Calculated properties

Task: estimate the vdW-DF2 result for vacancy-ordered double perovskite Rb2PtCl6 (space group Fm-3m).
Answer: cell volume V 1043 Å³ and number of formula units Z 4

Q: What does r2SCAN give for CaBe<sub>3</sub>O<sub>4</sub> (space group P-62c, hexagonal)?
A: The unit cell volume (16 atoms) is 155.8 Å³ and the volume per atom is 9.740 Å³.